HSE06+BSE gives thallium hexafluoroantimonate (#12) (ε$_{biax}$ = +1% in the (001) plane, all other strains zero) a binding energy E$_{b}$ of the lowest-energy direct exciton of 2.518 eV, an energy of the first bright exciton of 3.529 eV and an index of refraction n at a wavelength of 589 nm accounting for electron-hole attraction of 1.710.

HSE06+BSE predicts that ZnMg$_{2}$GeO$_{4}$ (#12) has a binding energy E$_{b}$ of the lowest-energy direct exciton of 0.726 eV, an energy of the first bright exciton of 2.800 eV, an energy at which optical absorption first reaches 10 per micrometre of 2.658 eV, an optical reflectivity at a wavelength of 589 nm of 17.76 % and an index of refraction n for 589 nm light of 2.457.

HSE06+BSE gives rhombohedral perovskite potassium niobate (+1.5% axial strain in the [1$\bar{1}$00] direction) a binding energy E$_{b}$ of the lowest-energy direct exciton of 0.572 eV, an energy of the first bright exciton of 3.792 eV and an index of refraction n at a wavelength of 589 nm accounting for electron-hole attraction of 2.360. When unstrained KNbO3 (Amm2) is measured, the refractive index is 2.33 (at 633 nm).

G0W0+BSE predicts that C$_{2}$HgN$_{2}$S$_{2}$ (#14) (in the C$_{2}$HgN$_{2}$Se$_{2}$ lattice) has a binding energy E$_{b}$ of the lowest-energy direct exciton of 1.596 eV and an index of refraction n at a wavelength of 589 nm accounting for electron-hole attraction of 1.864.

HSE06+BSE predicts that TlSrO$_{6}$I (#149) has a binding energy E$_{b}$ of the lowest-energy direct exciton of 0.726 eV and an index of refraction n at a wavelength of 589 nm accounting for electron-hole attraction of 2.011.

HSE06+BSE gives tantalum pentoxide (#55) a binding energy E$_{b}$ of the lowest-energy direct exciton of 0.762 eV, an energy of the first bright exciton of 3.796 eV and an index of refraction n at a wavelength of 589 nm accounting for electron-hole attraction of 2.030. In the lab, Ta2O5 (phase not stated) shows a refractive index of 2.24 (single crystal, at 514.5 nm).

HSE06+BSE gives PtLaSbO$_{6}$ (#149) (remark: doubtful) a binding energy E$_{b}$ of the lowest-energy direct exciton of 1.831 eV.

HSE06+BSE gives ordered BaAl$_{1.5}$In$_{0.5}$O$_{4}$ (#143) a binding energy E$_{b}$ of the lowest-energy direct exciton of 0.883 eV, an energy of the first bright exciton of 3.824 eV and an index of refraction n at a wavelength of 589 nm accounting for electron-hole attraction of 1.812.

HSE06+BSE predicts that CoSrO$_{6}$Br (#149) (+1% [0001] uniaxial strain, lateral dimensions fixed) has a binding energy E$_{b}$ of the lowest-energy direct exciton of 1.069 eV and an energy of the first bright exciton of 2.136 eV.

HSE06+BSE predicts that ordered Ga$_{0.4}$Al$_{0.6}$N (#139) (+3.6% [110]/[001] shear strain) has a binding energy E$_{b}$ of the lowest-energy direct exciton of 0.275 eV, an energy of the first bright exciton of 3.780 eV and an index of refraction n at a wavelength of 589 nm accounting for electron-hole attraction of 2.381.

HSE06+BSE gives Si2N2O (Cmc21) (+1.2% shear strain between [100] and [001]) a binding energy E$_{b}$ of the lowest-energy direct exciton of 0.516 eV and an index of refraction n at a wavelength of 589 nm accounting for electron-hole attraction of 1.860. Experiment gives unstrained Si2N2O (sinoite, Cmc21) a refractive index of 1.855 (at 589 nm, greatest principal value).

HSE06+BSE gives alpha-cristobalite silica (#92) ((110) in-plane biaxial strain of +2%) a binding energy E$_{b}$ of the lowest-energy direct exciton of 1.361 eV and an index of refraction n at a wavelength of 589 nm accounting for electron-hole attraction of 1.532. Experiment gives unstrained SiO2 (low-cristobalite, P41212) a refractive index of 1.487 (at 589 nm, 298 K, synthetic, mean index, white light, immersion). Experiment gives unstrained SiO2 (α-quartz, P3121) an exciton binding energy of 0.6 eV (single crystal, approximate, absorption edge minus first exciton peak).

HSE06+BSE gives SrB$_{2}$SiO$_{6}$ (#148) a binding energy E$_{b}$ of the lowest-energy direct exciton of 1.562 eV, an energy of the first bright exciton of 6.790 eV and an index of refraction n at a wavelength of 589 nm accounting for electron-hole attraction of 1.777.

HSE06+BSE gives GaBiF$_{6}$ (#148) a binding energy E$_{b}$ of the lowest-energy direct exciton of 1.280 eV, an energy of the first bright exciton of 5.309 eV and an index of refraction n at a wavelength of 589 nm accounting for electron-hole attraction of 1.704.

HSE06+BSE gives ordered Mg$_{0.8}$Zn$_{0.2}$O (#166) ((0001) in-plane biaxial strain of -1.6%) a binding energy E$_{b}$ of the lowest-energy direct exciton of 0.683 eV and an index of refraction n at a wavelength of 589 nm accounting for electron-hole attraction of 1.848.

G0W0+BSE gives zirconium tungstate (#12) a binding energy E$_{b}$ of the lowest-energy direct exciton of 0.784 eV, an energy of the first bright exciton of 4.305 eV, an optical reflectivity at a wavelength of 589 nm of 11.78 % and an index of refraction n for 589 nm light of 2.045.

HSE06+BSE gives Rb$_{2}$H$_{2}$S (#139) a binding energy E$_{b}$ of the lowest-energy direct exciton of 1.003 eV, an energy of the first bright exciton of 3.244 eV and an index of refraction n at a wavelength of 589 nm accounting for electron-hole attraction of 2.087.

HSE06+BSE predicts that KRbS (#216) has a binding energy E$_{b}$ of the lowest-energy direct exciton of 0.697 eV, an energy of the first bright exciton of 2.688 eV and an index of refraction n at a wavelength of 589 nm accounting for electron-hole attraction of 2.225.

HSE06+BSE predicts that ZnWO4 (P2/c) (+1% uniaxial strain along [010]) has a binding energy E$_{b}$ of the lowest-energy direct exciton of 0.418 eV, an energy of the first bright exciton of 4.151 eV and an index of refraction n at a wavelength of 589 nm accounting for electron-hole attraction of 2.324. In the lab, unstrained ZnWO4 (P2/c) shows a refractive index of 2.2.

HSE06+BSE gives layered perovskite strontium orthotitanate (+2.25% [001]/[110] shear strain) a binding energy E$_{b}$ of the lowest-energy direct exciton of 0.495 eV and an index of refraction n at a wavelength of 589 nm accounting for electron-hole attraction of 2.247.

G0W0+BSE predicts that AsCl3 (R-3) (at 3 GPa) has a binding energy E$_{b}$ of the lowest-energy direct exciton of 0.808 eV, an energy of the first bright exciton of 4.541 eV and an index of refraction n at a wavelength of 589 nm accounting for electron-hole attraction of 2.109.

HSE06+BSE predicts that Nb$_{2}$Mg$_{3}$O$_{8}$ (#12) (-3% axial strain in the [100] direction) has a binding energy E$_{b}$ of the lowest-energy direct exciton of 1.706 eV, an energy of the first bright exciton of 4.709 eV, an energy at which optical absorption first reaches 10 per micrometre of 5.193 eV, an optical reflectivity at a wavelength of 589 nm of 10.69 % and an index of refraction n for 589 nm light of 1.971.

HSE06+BSE predicts that a (100)-oriented surface of ordered Mg$_{0.5}$Zn$_{0.5}$O (#115) (film 4.9 angstroms in thickness) has a binding energy E$_{b}$ of the lowest-energy direct exciton of 1.636 eV and an energy of the first bright exciton of 1.988 eV.

HSE06+BSE gives Y$_{2}$MgF$_{8}$ (#12) a binding energy E$_{b}$ of the lowest-energy direct exciton of 2.240 eV, an energy of the first bright exciton of 7.673 eV and an index of refraction n at a wavelength of 589 nm accounting for electron-hole attraction of 1.582.

HSE06+BSE gives BaGeAs$_{2}$O$_{8}$ (#12) ((001) in-plane biaxial strain of -0.8%) a binding energy E$_{b}$ of the lowest-energy direct exciton of 0.749 eV, an energy of the first bright exciton of 4.341 eV, an optical reflectivity at a wavelength of 589 nm of 9.311 % and an index of refraction n for 589 nm light of 1.878.

HSE06+BSE predicts that TlInF$_{6}$ (#148) has a binding energy E$_{b}$ of the lowest-energy direct exciton of 1.075 eV and an index of refraction n at a wavelength of 589 nm accounting for electron-hole attraction of 1.691.

HSE06+BSE gives KInMo2O8 (P-3m1) a binding energy E$_{b}$ of the lowest-energy direct exciton of 2.372 eV, an energy of the first bright exciton of 3.938 eV and an index of refraction n at a wavelength of 589 nm accounting for electron-hole attraction of 1.850.

HSE06+BSE gives a sheet of CdI2-type SiS2 (P-3m1) (1 layer) a binding energy E$_{b}$ of the lowest-energy direct exciton of 0.879 eV and an energy of the first bright exciton of 2.394 eV.

HSE06+BSE gives Li$_{4}$OI$_{2}$ (#139) a binding energy E$_{b}$ of the lowest-energy direct exciton of 0.630 eV, an energy of the first bright exciton of 5.100 eV and an index of refraction n at a wavelength of 589 nm accounting for electron-hole attraction of 2.203.

HSE06+BSE predicts that GeSH$_{2}$ (#8) has a binding energy E$_{b}$ of the lowest-energy direct exciton of 0.566 eV, an energy of the first bright exciton of 2.806 eV and an index of refraction n at a wavelength of 589 nm accounting for electron-hole attraction of 2.730.

HSE06+BSE gives SiF4 (C2/c) a binding energy E$_{b}$ of the lowest-energy direct exciton of 3.293 eV, an energy of the first bright exciton of 8.088 eV and an index of refraction n at a wavelength of 589 nm accounting for electron-hole attraction of 1.358.

HSE06+BSE gives a (110)-oriented surface of ordered CdS$_{0.5}$Se$_{0.5}$ (#141) (film 3.9 angstroms in thickness) a binding energy E$_{b}$ of the lowest-energy direct exciton of 0.791 eV and an energy of the first bright exciton of 1.056 eV.